crystal, symmetry, method, result
Al6AgBa, P4/mmm, DFT-r2SCAN, average volume per atom 21.6 A^3/atom
AlGa4Mg3, Pmma, DFT-r2SCAN, DOS at E_F 0.37 per eV per atom
Ga2FeS4, I-4, r2SCAN shifted to the HSE06 gap, static index of refraction (electronic only) 2.21; ε_∞ 4.90; index of refraction at 589 nm 2.29; optical birefringence (λ → ∞) 0.025; optical birefringence at 589 nm 0.029; Abbe number V_d 21
MoHf3, Immm, DFT-PBEsol, average volume per atom 19.7 A^3/atom
Na3CeNp2Se6, C2/m, r2SCAN+rVV10, conduction-band density-of-states effective mass 0.84 m₀; conduction band effective density of states N_c at room temperature 1.9e+19 cm⁻³; spacing of the two lowest conduction bands in the spin channel of the CBM 0.19 eV; energy separation to the opposite-spin conduction band minimum 0.45 eV; hole density-of-states effective mass 19 m₀; effective density of states at the valence band edge at room temperature 2.1e+21 cm⁻³
Y3Au4Al4, Immm, DFT-r2SCAN, average volume per atom 20.0 A^3/atom
Ga2Sr8O, C2/m, r2SCAN+rVV10, calculated density 3.32 g/cm3; formation energy with respect to competing phases 95 meV atom⁻¹; atomization energy per atom 2.87 eV atom⁻¹; D(E_F) 0.49 per eV per atom
BaAu4As2, C2/m, r2SCAN+rVV10, DOS at E_F 0.25 per eV per atom
cubic perovskite SrCoO3, Pm-3m, PBEsol+DMFT at 600 K, magnetic-ion PDOS normalized to the total DOS at the poorer DMFT gap edge (0 when the gap is absent or determined by a wide band) 0.00 %
SnFeMnV, F-43m, DFT-HSE06, lowest zone-center optical phonon frequency (negative if imaginary) 179.5 cm-1
Ir5Co, Amm2, DFT-r2SCAN, Drude plasma energy ħΩ_p 5.12 eV; RMS Fermi velocity 3.69 ×10⁵ m/s; ρ_0 × λ 8.06 ×10⁻¹⁶ Ω m²; smallest principal plasma frequency 3.66 eV; maximum plasma energy ħω_p 6.60 eV; figure of merit ρλ along the optimal transport axis 5.37 ×10⁻¹⁶ Ω m²
IrKO2, P-3m1, SevenNet-0 (machine-learned potential), stiffness matrix element C44 8.77 GPa; ν_H 0.369; polycrystalline longitudinal elastic wave velocity v_l 3.962 km s⁻¹; aggregate shear-wave velocity V_S 1.805 km s⁻¹; Debye temperature (elastic) 249.8 K